First-principles data

DFT (r2SCAN) predicts that Mn$_3$FeTe$_6$ in R3 has a bulk modulus of 46 GPa.
DFT (r2SCAN) gives NiRuIr$_4$ in Pmmm a θ$_{CW}$ of 24 K.
DFT (r2SCAN) gives Co$_3$AlSi$_5$ in C2/c a C$_{44}$ of 77.7 GPa, a C$_{55}$ of 51.1 GPa, a C$_{66}$ of 78.4 GPa, a C$_{15}$ of 20.0 GPa, a C$_{25}$ of -0.9 GPa and a C$_{35}$ of -13.3 GPa.
DFT (r2SCAN) predicts that PrRh2Sn4 in Pnma has a ΔH$_f$ of -0.66 eV atom⁻¹.
r2SCAN+rVV10 shifted to the HSE06 gap gives C$_8$H$_{20}$F$_4$O$_4$Te in P2$_1$ a direct absorption edge (α = 1 μm⁻¹) of 5.88 eV, a calculated excess of the optical onset over the energy gap of 0.01 eV, a direct absorption edge (α = 10 μm⁻¹) of 5.94 eV, a 589 nm absorption coefficient due to k-conserving transitions of 0.00 per μm and an ideal solar cell efficiency η (thickness L = 0.5 μm, direct absorption) of 0.0 %.
r2SCAN+rVV10 gives BaSr$_2$Sb$_2$ in P$\bar{3}$m1 a number of 5p electrons per barium atom in filled states of 6.0, a VBM-referenced center of mass of the occupied Ba 5p partial DOS of -13.29 eV, a number of 5s electrons per antimony atom in filled states of 1.8, a VBM-referenced center of mass of the occupied Sb 5s partial DOS of -7.71 eV, a number of 5p electrons per antimony atom in filled states of 5.0 and a VBM-referenced center of mass of the occupied Sb 5p partial DOS of -0.84 eV.
r2SCAN shifted to the HSE06 gap gives Na$_3$Th(PO$_4$)(P$_2$O$_7$) in P$\bar{1}$ a direct absorption edge (α = 1 μm⁻¹) of 7.19 eV, a calculated excess of the optical onset over the energy gap of 0.14 eV, a direct absorption edge (α = 10 μm⁻¹) of 7.45 eV, a 589 nm absorption coefficient due to k-conserving transitions of 0.00 per μm and an ideal solar cell efficiency η (thickness L = 0.5 μm, direct absorption) of 0.0 %.
DFT (PBEsol) gives a neutral Au-site vacancy (V$_\text{Au}$) (next to 8 Au, 2 Mg and 2 Zr) in MgZrAu$_6$ in C2/m (periodic cell with 32 atoms) a N(E) within ~0.4 eV of E$_F$ of 0.389 states/eV per atom.